DFT results

DFT-PBEsol run on CaTi2S4 in Fd-3m, #227 (remark: another spin order may be lower) finished: magnetic moment per formula unit = 1.76 μB
DFT-r2SCAN run on TlZrTe2 in P-3m1, #164 finished: magnetic moment per formula unit = 0.00 μB
v2-sregTM run on MnPt8 in I4/mmm, #139 finished: magnetic moment per formula unit = 4.96 μB
DFT-r2SCAN run on NaTlAg2Cl4 in Pmmm, #47 finished: magnetic moment per formula unit = 0.00 μB
r²SCANh run on AlSbTe in R3 finished: magnetic moment per formula unit = 0.00 μB
DFT-HSE06 run on CoAu5 in Cmmm (remark: not the ground state) finished: magnetic moment per formula unit = 2.05 μB
DFT-r2SCAN run on Ce16Cu2Zr3O40 in I4/m, #87 finished: magnetic moment per formula unit = 0.00 μB
DFT-r2SCAN run on MgOsB4 in Cmmm, #65 finished: magnetic moment per formula unit = 0.00 μB
DFT-PBEsol run on CrFeCu4Ge2 in R-3m, #166 (remark: another spin order may be lower) finished: magnetic moment per formula unit = 6.39 μB
OFR2 run on L12 CrPd3 finished: magnetic moment per formula unit = 0.00 μB
DFT-r2SCAN run on MnRhAl2 in I4/mmm, #139 finished: magnetic moment per formula unit = 0.00 μB
DFT-r2SCAN run on half-Heusler ScNiSb finished: magnetic moment per formula unit = 0.00 μB
DFT-PBEsol run on MnFeRu2 in Ama2, #40 finished: magnetic moment per formula unit = 0.0 μB
DFT-r2SCAN run on Zr4Co3Cu in Pmm2, #25 finished: magnetic moment per formula unit = 0.00 μB
DFT (LDA) run on Cs2FeSe2O6 in R-3m, #166 (remark: another spin order may be lower) finished: magnetic moment per formula unit = 4.00 μB
DFT-PBEsol run on AlZr4N3 in P6_3/mmc, #194 finished: magnetic moment per formula unit = 0.00 μB
DFT-r2SCAN run on BaAl2Ge2 in I4/mmm, #139 finished: magnetic moment per formula unit = 0.00 μB
DFT-PBEsol run on CrWN2 in R3m, #160 (remark: not the ground state) finished: magnetic moment per formula unit = 1.40 μB
PBEsol+SOC run on Mn3FeV2Al2 in Fmmm (remark: doubtful; another spin order may be lower) finished: magnetic moment per formula unit = 2.85 μB
DFT-HSE06 run on GdNiSi in I41md (remark: another spin order may be lower) finished: magnetic moment per formula unit = 7.21 μB
DFT (LDA) run on CoO2 in R-3m, #166 (remark: other calculations of this phase find no net moment) finished: magnetic moment per formula unit = 0.75 μB
DFT-r2SCAN run on ZrAu2 in I4/mmm, #139 (remark: the magnetic order is undecided) finished: magnetic moment per formula unit = 0.00 μB
DFT-PBEsol run on HfMnPt2 in P4/mmm, #123 (remark: other calculations of this phase find no net moment) finished: magnetic moment per formula unit = 2.93 μB
DFT-r2SCAN run on Cu(AsF6)F in Imma, #74 finished: magnetic moment per formula unit = 0.00 μB